Task: estimate the r2SCAN result for ReW₉ in P4/mmm, no. 123.
Answer: cell volume V 158.0 Å³, number of atoms in the cell 10 and volume per atom 15.80 Å³

Q: What does SevenNet-0 (machine-learned potential) give for Ba₄Cl₃Mg₂P₃ in C2/m, no. 12?
A: The cell volume V is 785.2 Å³, the number of atoms in the cell is 24 and the volume per atom is 32.72 Å³.